Calculated properties

r2SCAN+rVV10 gives a-Hf-Sc-Si-Al-O-N (cation ratio Hf:Sc:Si:Al = 52:24:17:7, N/(N+O) = 0.5) (remark: a learned potential made the glass) a S_vib(300 K) of 2.18 k_B per atom and a zero-point energy (ZPE) of 76.5 meV per atom.